First-principles data

compound, space group, system, method, remark, result
Mg2NF, I41/amd, -, strained cells' stresses (r2SCAN+rVV10), -, P-wave modulus (AMSET input) 225 GPa
D03 Cu₃Al, -, +0.75% isotropic strain within the (110) plane, SCAN+rVV10, -, volume per atom 11.9 Å3/atom
AcCoSbO₆, C2, -, r2SCAN+U, -, energy above the convex hull 31 meV/atom; mass per unit volume 6.83 g cm⁻³; formation energy E_f calculated with spin–orbit coupling (SOC) -2.100 eV per atom
Nb₃Fe₈In, P3m1, -, DFT-r2SCAN, -, principal component of the electric field gradient at the indium site 1.52 ×10²¹ V/m²; electric field gradient asymmetry η at the indium nucleus 0.00; unsigned quadrupole coupling constant (QCC) of In 28.4 MHz; position of the highest-frequency peak in the indium NQR spectrum 4.74 MHz
NaSrMnBr₅, C2/c, -, r2SCAN+U+rVV10 shifted to the HSE06 gap, -, long-wavelength limit of the optical refractive index n_∞ 1.71; optical dielectric constant 2.93; refractive index at 589 nm 1.74; Δn(λ → ∞) 0.014; Δn(589 nm) 0.016; constringence 32
Sr₃Al₂Sn₄, C2/m, -, DFT-r2SCAN, -, volume per atom 29.7 Å3/atom
AcAgOSe, P4/nmm, -, DFT-r2SCAN, -, lowest optical phonon frequency at Γ (imaginary shown as negative) 41.35 cm⁻¹; mean clamped-ion dielectric constant 6.349; zero-frequency electronic refractive index (directional average) 2.520
Tl₄CaPu₃O₁₂, Im3̄m, -, DFT-r2SCAN, -, calculated electronic band gap E_g with SOC included 0.20 eV
AlB₂, P6/mmm, shear strain of +3.6% between the [112̄0] and [11̄00] directions, PET-MAD-S 1.6 (machine-learned potential), -, elastic strain energy 7.348 meV/atom; τ 7.862 GPa
Co₂Pt₆Ni, Fmmm, -, BEEF-vdW, doubtful: it includes the strain energy of another functional's geometry, ΔE_f -0.08 eV per atom
Rb₅SmO₄, Pmmn, -, r2SCAN+rVV10, -, "number of electrons in occupied 4p states per Rb atom 6.0; rubidium 4p band centre (filled states only, valence band top at zero) -10.60 eV; number of electrons in occupied 5d states per Sm atom 1.6; samarium 5d band centre (filled states only, valence band top at zero) -1.10 eV; number of electrons in occupied 2p states per O atom 5.2; oxygen 2p band centre (filled states only, valence band top at zero) -0.70 eV"
Hf₂B₃, Cmcm, -, r2SCAN+rVV10, -, bulk modulus 234 GPa
LiZrSe2, P-3m1, -, DFT-r2SCAN, -, volume per atom 20.2 Å3/atom
rutile GeO2, P42/mnm, F on O's site next to Sb on Ge's site, DFT-HSE06, -, (+2/0) thermodynamic transition level above the valence band edge 3.32 eV; (+2/0) thermodynamic transition level below the conduction band edge 0.42 eV
melt-quenched amorphous 62.8SiO₂–16.3B₂O₃–20.9CaO (mol%), -, -, r2SCAN+rVV10, a learned potential made the glass, mass density ρ_m 2.377 g cm⁻³; elastic modulus 56.540 GPa; mean number of nearest neighbours around a cation 4.122; mean bond length ⟨d⟩ 1.778 Å; ΔE_form -2.931 eV per atom
Mg₄ZnSiAl₄, Pmma, superlattice period 2 + 2, PET-OMAD-S (machine-learned potential), -, ΔE_f 0.03 eV per atom
Ba₂BiInTe₅, Cmc2₁, -, r2SCAN+rVV10, -, calculated E_g (direct) 1.16 eV; calculated electronic band gap E_g with SOC included 0.90 eV
Y2PdCu3, Pmm2, -, DFT-r2SCAN, -, Y 4d partial density of states at the Fermi level per eV per Y atom 0.96; Pd 4d partial density of states at the Fermi level per eV per Pd atom 0.14; Cu 3d partial density of states at the Fermi level per eV per Cu atom 0.082
K₄CuNp₃O₁₂, I4/mmm, -, r2SCAN shifted to the HSE06 gap, -, photon energy at which the direct absorption coefficient reaches 1 μm⁻¹ 3.34 eV; calculated excess of the optical onset over the energy gap 0.41 eV; photon energy at which the direct absorption coefficient reaches 10 μm⁻¹ 3.38 eV; 589 nm absorption coefficient due to k-conserving transitions 0.00 per μm; ideal solar conversion efficiency of a 0.5 micron thick PV cell without phonon-assisted absorption 0.8 %
W₂MoTe₂Se₂S₂, P3m1, -, r2SCAN+rVV10, -, energy above the convex hull 97 meV/atom; E_coh 4.89 eV per atom; mass per unit volume 7.93 g cm⁻³; formation energy E_f calculated with spin–orbit coupling (SOC) -0.496 eV per atom
V₃Ni₂, I4/mmm, -, PET-OMat-S (machine-learned potential), -, lowest optical phonon frequency at Γ (imaginary shown as negative) 110.5 cm⁻¹
RuPd₂In₃, P4/mmm, -, DFT-r2SCAN, -, optical reflectivity R at 450 nm 43 %; optical reflectivity R at 550 nm 42 %; optical reflectivity R at 633 nm 57 %; optical reflectivity R at 650 nm 59 %
Y₄SbTe₃, Pm3̄m, -, r2SCAN+rVV10, -, bulk modulus 69 GPa
CaYPt2In4, Amm2, -, DFT-r2SCAN, -, CIE L* 78; CIELAB a* 2; b* value -1; C*_ab 2
Fe₁₄CoGe, Cmmm, -, r2SCAN with spin–orbit coupling, -, total spin magnetisation (μ₀M_spin) 2.38 T
ZrIr₅, Cmmm, -, DFT-r2SCAN, -, D(E_F) 0.87 per eV per atom
Co₂Ni₅Rh₅, C2/m, -, DFT-r2SCAN, -, magnetic moment at the Co site 2.17 Bohr magnetons
α-quartz SiO₂, -, Zr_Si–C_O, DFT-r2SCAN, C_O–Zr_Si(+2) may not be converged; the host may rearrange around C_O–Zr_Si(+1), (+2/+1) thermodynamic transition level above the valence band edge 1.53 eV
CsTlGeBr4, I4mm, -, r2SCAN+rVV10 shifted to the HSE06 gap, -, calculated excess of the optical onset over the energy gap 0.01 eV; 589 nm absorption coefficient due to k-conserving transitions 10 per μm; ideal solar conversion efficiency of a 0.5 micron thick PV cell without phonon-assisted absorption 29.6 %
ordered Sr₂.₅Ca₀.₅AlO₄F, Fmm2, p-type transport, HSE06 with spin–orbit coupling, -, peak τ-scaled power factor σS²/τ at 300 K 17 ×10¹⁰ W/(m K² s); peak τ-scaled power factor σS²/τ at 600 K 29 ×10¹⁰ W/(m K² s); peak τ-scaled power factor σS²/τ at 900 K 34 ×10¹⁰ W/(m K² s)
melt-quenched amorphous Hf₁₆.₆₇Si₁₆.₆₇O₆₆.₆₇, -, C_Si, DFT-HSE06, this method missed its lab check; a learned potential made the glass; only 3 of 6 sites gave a value, σ[ε_vert(-1→0) − E_VBM] over sites 1.83 eV
SnGe7Te8, R3m, "(01-15) surface, ending in 4 Te over 4 Ge, from the bulk band edges", r2SCAN+rVV10, -, E_vac − E_VBM 4.47 eV